Calculated properties

Crystal & Space group & System & Theory & Remark & Conduction-band effective mass [m0] \\
\hline
M-type LuTaO$_4$ & - & ε$_{biax}$ = +2% in the (100) plane, all other strains zero & DFT (PBEsol) & doubtful & 1.44 \\
Cs$_3$Tl$_3$GeBr$_8$ & #166 & - & r2SCAN+rVV10 & - & 0.64 \\
CsCuBrF$_2$ & #63 & - & r2SCAN meta-GGA & - & 3.30 \\
ordered Na$_{0.5}$Li$_{0.5}$NbS$_2$ & #164 & - & r2SCAN meta-GGA & - & 0.61 \\
lithium thulium indium chloride (LiTmIn$_2$Cl$_6$) & #14 & - & r2SCAN+rVV10 & - & 0.66 \\
BaZnSi2N4 & I-4 & - & rMGGAC & - & 0.34 \\
Cu2IBr3 & Pm & - & r2SCAN+rVV10 & - & 5.50 \\
orthorhombic LaTaO$_4$ & - & - & r2SCAN meta-GGA & - & 1.60 \\
MgCrP$_2$O$_7$ & #14 & - & r2SCAN+U & - & 17.00 \\
AgIn(SeO$_4$)$_2$ & #148 & - & r2SCAN meta-GGA & - & 0.39 \\
Na3Ni3AsO8 & P-1 & - & r2SCAN+U & - & 2.50 \\
PbZn$_4$S$_3$Se$_2$ & #12 & - & r2SCAN meta-GGA & - & 0.19 \\